We ran r2SCAN on intermetallic LaNi3Rh2 (Cmmm) and found that its n(Rh 4d) per atom summed over filled states is 8.3 and its rhodium 4d band centre (filled states only, Fermi level at zero) is -2.54 eV.
We ran r²SCAN+rVV10 on AuSnF6 (P-1) and found that its n(Au 5d) per atom summed over filled states is 9.1, its normalized first moment of the occupied Au 5d projected density of states about the VBM is -1.93 eV, its n(Sn 5s) per atom summed over filled states is 0.5, its normalized first moment of the occupied Sn 5s projected density of states about the VBM is -7.50 eV, its n(Sn 5p) per atom summed over filled states is 0.6 and its normalized first moment of the occupied Sn 5p projected density of states about the VBM is -5.04 eV.
We ran r2SCAN on the bismuth tantalum oxide Bi7Ta3O18 (C2/m) and found that its n(O 2p) per atom summed over filled states is 5.0 and its normalized first moment of the occupied O 2p projected density of states about the VBM is -2.91 eV.
When CoIrP (F-43m) is calculated with r2SCAN, the n(Co 3d) per atom summed over filled states is 8.0, the cobalt 3d band centre (filled states only, Fermi level at zero) is -1.64 eV, the n(Ir 5d) per atom summed over filled states is 7.9, the iridium 5d band centre (filled states only, Fermi level at zero) is -3.75 eV, the n(P 3p) per atom summed over filled states is 3.5 and the phosphorus 3p band centre (filled states only, Fermi level at zero) is -6.29 eV.